Calculated properties

compound	space group	system	method	remark	result
cubic yttrium oxide	-	defect pair of a Ge-on-Y substitution and the H interstitial	hybrid DFT (HSE06)	some electrons of Ge_Y–H_i(-4) may be the host's own	total magnetic moment in charge state -4 0 μB
indium phosphide	-	defect pair of a Mg-on-In substitution and the H interstitial	hybrid DFT (HSE06)	-	total magnetic moment in charge state 0 0 μB
ferroelectric orthorhombic hafnium oxide	-	defect pair of a Sr-on-Hf substitution and an Y-on-Hf substitution	hybrid DFT (HSE06)	the host may rearrange around Sr_Hf–Y_Hf(+2); another spin is within 0.1 eV	total magnetic moment in charge state +2 3 μB
ordered Hf0.5Zr0.5O2	Pc, No. 7	defect pair of a Ta-on-Hf substitution and a vacant Hf site, chemically ordered alloy	hybrid DFT (HSE06)	the host may rearrange around Ta_Hf–v_Hf(+1)	total magnetic moment in charge state +1 0 μB
baddeleyite (zirconia)	-	defect pair of a Ca-on-Zr substitution and a Nb-on-Zr substitution	hybrid DFT (HSE06)	the host may rearrange around Ca_Zr–Nb_Zr(+1)	total magnetic moment in charge state +1 0 μB
IGZO	P2/m, No. 10	defect pair of an Al-on-Zn substitution and an Al-on-Zn substitution, chemically ordered alloy	hybrid DFT (HSE06)	-	total magnetic moment in charge state +2 0 μB
2H-molybdenum disulfide	P63/mmc, No. 194	defect pair of an O-on-S substitution and a Se-on-S substitution	hybrid DFT (HSE06)	-	total magnetic moment in charge state 0 0 μB
gallium arsenide	-	defect pair of a C-on-As substitution and a Cu-on-Ga substitution	hybrid DFT (HSE06)	-	total magnetic moment in charge state -2 1 μB; total magnetic moment in charge state -3 0 μB